compound; space group; functional; CP (r²SCAN+U, T = 300 K) [J/(mol K)]
F₆MgMn; R3̄; r2SCAN+U, quasi-harmonic to first order, at constant pressure, with the electrons' part, if any; 159.2